ScZrNi4Al2 (space group P-6m2); r²SCAN; lattice constant a: 4.061 Å; lattice constant c: 8.074 Å; density: 6.118 g/cm³; mean distance to the nearest neighbour: 2.497 Å